Simulation summary

Q: What does HSE06 + SOC give for hole transport in ordered Cs0.5Li0.5F (#15) (remark: The holes are so heavy that they may hop rather than move in bands, which the calculation assumes)?
A: The highest power factor over relaxation time (600 K) is 15 ×10¹⁰ W/(m K² s).

Q: What does r²SCAN + SOC give for hole transport in In2HfS3 (#11) (remark: The undoped crystal's own electrons and holes change the coefficient by 10 μV/K or more up to 10¹⁹ per cm³ at 300 K, up to 10²⁰ at 600 K and up to 10²⁰ at 900 K, and the second set's often at heavier doping and lower temperature too. Those values, of which some even have their sign reversed, hang on the gap, and on giving electrons and holes the same relaxation time. r2SCAN usually makes a gap too narrow. HSE06 gives these bands a gap of 0.11 eV)?
A: The highest power factor over relaxation time (300 K) is 6.4 ×10¹⁰ W/(m K² s), the highest power factor over relaxation time (600 K) is 10 ×10¹⁰ W/(m K² s) and the highest power factor over relaxation time (900 K) is 12 ×10¹⁰ W/(m K² s).

Task: estimate the HSE06 + SOC result for conduction electrons in Au3GeP7 (#11).
Answer: highest power factor over relaxation time (300 K) 3.7 ×10¹⁰ W/(m K² s), highest power factor over relaxation time (600 K) 11 ×10¹⁰ W/(m K² s) and highest power factor over relaxation time (900 K) 18 ×10¹⁰ W/(m K² s)

Task: estimate the r²SCAN + SOC result for conduction electrons in ordered InAs0.875P0.125 (#216) (remark: The undoped crystal's own electrons and holes change the coefficient by 10 μV/K or more up to 10¹⁸ per cm³ at 600 K and up to 10¹⁸ at 900 K, and the second set's often at heavier doping and lower temperature too. Those values hang on the gap, and on giving electrons and holes the same relaxation time. r2SCAN usually makes a gap too narrow. HSE06 gives these bands a gap of 0.47 eV).
Answer: highest power factor over relaxation time (with a coefficient of at least 100 microvolt per K, 600 K) 1.5 ×10¹⁰ W/(m K² s) and highest power factor over relaxation time (with a coefficient of at least 100 microvolt per K, 900 K) 3.0 ×10¹⁰ W/(m K² s)

Task: estimate the r²SCAN + SOC result for conduction electrons in zinc selenogallate (#111).
Answer: highest power factor over relaxation time (with a coefficient of at least 100 microvolt per K, 300 K) 1.6 ×10¹⁰ W/(m K² s), highest power factor over relaxation time (with a coefficient of at least 100 microvolt per K, 600 K) 10 ×10¹⁰ W/(m K² s) and highest power factor over relaxation time (with a coefficient of at least 100 microvolt per K, 900 K) 27 ×10¹⁰ W/(m K² s)

Q: What does r²SCAN + SOC give for hole transport in SrYAgS3 (#12)?
A: The highest power factor over relaxation time (300 K) is 6.8 ×10¹⁰ W/(m K² s), the highest power factor over relaxation time (600 K) is 12 ×10¹⁰ W/(m K² s) and the highest power factor over relaxation time (900 K) is 16 ×10¹⁰ W/(m K² s).

Task: estimate the HSE06 + SOC result for hole transport in ZnTaO3 (#2).
Answer: highest power factor over relaxation time (300 K) 13 ×10¹⁰ W/(m K² s), highest power factor over relaxation time (600 K) 33 ×10¹⁰ W/(m K² s) and highest power factor over relaxation time (900 K) 49 ×10¹⁰ W/(m K² s)

Q: What does r²SCAN + SOC give for electrons in RhPSe (P213) (remark: The undoped crystal's own electrons and holes change the coefficient by 10 μV/K or more up to 10¹⁸ per cm³ at 900 K, and the second set's often at heavier doping and lower temperature too. Those values hang on the gap, and on giving electrons and holes the same relaxation time. r2SCAN usually makes a gap too narrow. HSE06 gives these bands a gap of 1.79 eV)?
A: The highest power factor over relaxation time (300 K) is 41 ×10¹⁰ W/(m K² s), the highest power factor over relaxation time (600 K) is 83 ×10¹⁰ W/(m K² s) and the highest power factor over relaxation time (900 K) is 110 ×10¹⁰ W/(m K² s).